DFT results

Formula	Symmetry	Theory	Unit cell volume (hexagonal axes) [Å³]	Number of formula units Z
MnAsO3	R3m	PET-OMat-S (machine-learned potential)	203.9	3